Within r²SCAN+rVV10, Ba2BS6 (P21/c) is found to have an average electron effective mass of 4.50 m0.
Li₄HfVO₆ (C2) was studied in hybrid DFT (HSE06), where its max. abs. magnetic moment per V atom (within atomic spheres) equals 0.78 Bohr magnetons.